Formula & Symmetry & Theory & max. EO coefficient r_ij [pm/V] & Largest EO figure of merit n³r [pm/V] & Highest n³r normalized by the relative permittivity in the field direction [pm/V] \\
\hline
LaYS2F2 & No. 99 & DFT-r2SCAN & 0.71 & 6.73 & 0.43 \\